DFT-PBE gives Ta2Nb3Si2B (space group Ima2) a conventional cell volume of 485.8 Å³ and a number of formula units Z of 4.
r²SCAN+D3(BJ) gives ordered WTe₁.₇₅S₀.₂₅ (space group Pm, #6) a unit cell volume (12 atoms) of 301.5 Å³ and a volume per atom of 25.13 Å³.
DFT (r2SCAN) predicts that Ag₂Y₇CaGeSi₆As₃ (space group R3m, #160) has a unit cell volume (hexagonal axes, 60 atoms) of 1330 Å³ and a volume per atom of 22.17 Å³.
PET-OMAD-S (machine-learned potential) predicts that BiIn₄Sb₃ (space group P4̄3m, #215) has a unit cell volume of 282.4 Å³, a number of formula units Z of 1 and a volume per atom of 35.30 Å³.
EAM (force field) predicts that Ag₃Au₂ (space group C2/m, #12) has a unit cell volume of 167.7 Å³, a number of atoms in the cell of 10 and a volume per atom of 16.77 Å³.
DFT-PBEsol gives GeH₄ (space group Cmcm, #63) a volume of the conventional unit cell of 158.2 Å³, a number of formula units Z of 4 and a volume per atom of 7.908 Å³.
DFT (r2SCAN) gives Ca2Pt3Si5 (space group Ibam) a volume of the conventional unit cell of 687.2 Å³, a number of formula units Z of 4 and a volume per atom of 17.18 Å³.
r²SCAN+SOC gives CaMg2Ga2N4 (space group Cm) a conventional cell volume of 224.7 Å³ and a number of formula units Z of 2.